First-principles data

Q: What does r2SCAN meta-GGA give for orthorhombic GaAl3N4 (Pmn2_1)?
A: The mean force-constant self-term for Ga is 305 N/m, the mean force-constant self-term for Al is 351 N/m and the mean force-constant self-term for N is 338 N/m.

Task: estimate the r2SCAN+rVV10 result for cubic neodymium monotelluride (Fm-3m).
Answer: mean force-constant self-term for Nd 74 N/m and mean force-constant self-term for Te 110 N/m